Computed values

## Li2PHSe4 (space group Pmn21)
r2SCAN shifted to the HSE06 gap results
refractive index at long wavelengths: 2.17
electronic permittivity: 4.70
refractive index at 589 nm: 2.30
birefringence at long wavelengths: 0.012
birefringence at 589 nm: 0.009
onset of direct absorption at 1 per μm: 2.85 eV

## hexagonal WNiP$_2$ (space group P6$_3$/mmc)
r2SCAN meta-GGA results
states at the Fermi level: 0.24 per eV per atom

## hexagonal Nb$_6$MnAs$_2$ (space group P$\bar{6}$2m)
r2SCAN meta-GGA results
elastic constant (C11): 308 GPa
elastic constant (C12): 144 GPa
elastic constant (C13): 120 GPa
elastic constant (C33): 260 GPa
elastic constant (C44): 87.5 GPa

## rhombohedral Na$_2$PbCl$_6$ (space group R$\bar{3}$)
r2SCAN+rVV10 results
field gradient Vzz (Cl): 17.8 ×10²¹ V/m²
field gradient's asymmetry (Cl): 0.04
quadrupole coupling size (Cl): 35.2 MHz
highest NQR line (Cl): 17.6 MHz

## crystalline MoC on amorphous Al2O3
r2SCAN meta-GGA results
remark: a learned potential made the glass; this method failed its lab check
effective work function: 4.139 eV

## MgTiSe3 (space group R-3)
DFT-LDA results
volume: 21.4 Å³ per atom

## monoclinic CsRb$_2$KSb$_2$O$_5$ (space group Cm)
HSE06 hybrid DFT results
computed band gap: 3.91 eV

## monoclinic SrBi$_2$O$_4$ (space group C2/m)
r2SCAN+rVV10 shifted to the HSE06 gap results
onset of direct absorption at 1 per μm: 3.98 eV
computed onset above band gap: 0.25 eV
onset of direct absorption at 10 per μm: 4.16 eV
direct absorption at 589 nm: 0.00 per μm
efficiency of an ideal solar cell 0.5 μm thick by direct absorption: 0.1 %

## Ag2W2O7 (space group P-1)
r2SCAN meta-GGA results
bulk modulus: 66 GPa

## monoclinic Tl$_2$Mn$_2$TiSe$_4$ (space group C2/m)
r2SCAN meta-GGA results
energy above hull: 31 meV/atom
cohesive energy: 3.68 eV/atom
density: 6.69 g/cm³
formation energy with spin-orbit coupling: -0.827 eV/atom

## spinel Y$_2$MgSe$_4$
r2SCAN + SOC results
undoped Seebeck coefficient (900 K): -409 μV/K

## trigonal SrPtPuO$_6$ (space group P$\bar{3}$1c)
r2SCAN meta-GGA results
field gradient Vzz (Sr): -6.42 ×10²¹ V/m²
field gradient's asymmetry (Sr): 0.17
quadrupole coupling size (Sr): 47.4 MHz
highest NQR line (Sr): 7.88 MHz
field gradient Vzz (O): 10.8 ×10²¹ V/m²
field gradient's asymmetry (O): 0.61

## orthorhombic HfIrSi (space group Pnma)
r2SCAN meta-GGA results
elastic constant (C11): 366 GPa
elastic constant (C12): 153 GPa
elastic constant (C13): 145 GPa
elastic constant (C22): 351 GPa
elastic constant (C23): 168 GPa
elastic constant (C33): 402 GPa

## orthorhombic Ba$_2$OSe (space group Pmn2$_1$), cobalt substituting for barium (Co$_{Ba}$), 2a position (0, 0.07, 0), optimal growth conditions for forming this defect
r2SCAN+rVV10 with HSE06 band edges results
remark: further charges may be stable
formation energy with Fermi level at valence band top (charge -1): 2.97 eV
formation energy with Fermi level at valence band top (charge -2): 6.43 eV

## orthorhombic Ba$_4$Pt$_2$ZnCuSb$_4$ (space group Imm2)
r2SCAN+SOC results
remark: doubtful: it includes the strain energy of another functional's geometry
energy of mixing from Ba2PtCuSb2 and Ba2PtZnSb2 in the P-6m2 structure: -28.19 meV/atom

## tetragonal ordered ZnSe$_{0.5}$S$_{0.5}$ (space group P$\bar{4}$m2)
r2SCAN meta-GGA results
mean linear thermal expansion at 300 K in the full quasi-harmonic approximation by r2SCAN: 7.9 10⁻⁶/K
share of the positive part of the expansion at 300 K that modes with a negative Grüneisen parameter cancel, by r2SCAN: 10 %

## monoclinic Pa$_3$Au$_4$Zn$_2$ (space group C2/m), (310) surface
r2SCAN+rVV10 results
work function: 3.76 eV

## triclinic C$_{28}$H$_{28}$CuN$_2$O$_8$ (space group P$\bar{1}$)
HSE06 hybrid DFT results
sizes of the largest moments within atomic spheres (Cu): 0.74 μB

## Mo0.5W0.5S2 on MoTeSe
r2SCAN+rVV10 with HSE06 band edges results
electron barrier from the lower sheet into the upper: 0.160 eV

## tetragonal Ti$_3$Au$_5$ (space group P4/mmm), (110) surface, d$_{slab}$ = 4.8 Å
PBEsol+SOC results
remark: doubtful: it includes the strain energy of another functional's geometry
surface energy: 1.43 J/m²

## CdSnAsP (space group I212121), interstitial H, in the growth that favours it most
r2SCAN+rVV10 with HSE06 band edges results
formation energy with Fermi level at valence band top (charge +1): 0.70 eV
formation energy with Fermi level at valence band top (charge 0): 1.44 eV
formation energy with Fermi level at valence band top (charge -1): 2.77 eV

## monoclinic AlWO$_4$ (space group P2$_1$/c)
r2SCAN+U and HSE06 results
highest polar longitudinal frequency: 819 cm-1

## tetragonal UZr$_4$N$_5$ (space group I4/m)
HSE06 hybrid DFT results
sizes of the largest moments within atomic spheres (U): 1.16 μB

## amorphous tantalum lead zirconium oxide (Pb/(Ta+Pb+Zr) = 0.25, Zr/(Ta+Pb+Zr) = 0.21)
r2SCAN+rVV10 results
remark: a learned potential made the glass; this method failed its lab check; its conductivities tend to be low
Allen-Feldman thermal conductivity (600 K): 0.706 W/(m K)

## tetragonal CdSe (space group P4$_2$/mnm)
r2SCAN and r2SCAN+rVV10 results
remark: has imaginary modes
static permittivity: 9.2
experiment: CdSe (hexagonal, P63mc): static permittivity = 10.6 (298 K)

## monoclinic Ca$_3$Pt$_4$Ga$_2$ (space group C2/m), (001) surface, d$_{slab}$ = 16.9 Å
HSEsol results
computed band gap: 0.00 eV

## hexagonal FeCo$_6$Zn (space group P$\bar{6}$m2)
r2SCAN meta-GGA results
colour CIELAB (L*): 84
colour CIELAB (a*): -1
colour CIELAB (b*): -2
colour CIELAB (C*): 2

## Fm-3m TiC(100) on P-4m2 HgCdTe2(001) [zincblende (100)]
r2SCAN+rVV10 results
remark: this method failed a lab check: work of separation
work of separation: 0.44 J/m²

## PrMo6S8 (space group R-3)
r2SCAN meta-GGA results
shear modulus: 48.1 GPa
Young's modulus: 123 GPa
Poisson ratio: 0.28
density: 5.77 g/cm³
hydrostatic bulk modulus: 87.0 GPa
universal anisotropy index: 0.71

## monoclinic MgCu$_2$SiTe$_3$Se (space group Cm)
r2SCAN meta-GGA results
energy of formation: -0.40 eV per atom

## monoclinic Pb$_4$VSb$_3$O$_{13}$ (space group Cm)
r2SCAN+U results
electrons per atom (filled shells, Sb 5s): 0.7
band centre from the valence band top (filled shells, Sb 5s): -10.03 eV
electrons per atom (filled shells, Sb 5p): 1.1
band centre from the valence band top (filled shells, Sb 5p): -6.71 eV
electrons per atom (filled shells, O 2p): 5.0
band centre from the valence band top (filled shells, O 2p): -4.34 eV

## monoclinic V$_2$RuPt$_2$ (space group C2/m)
r2SCAN meta-GGA results
states at the Fermi level: 0.71 per eV per atom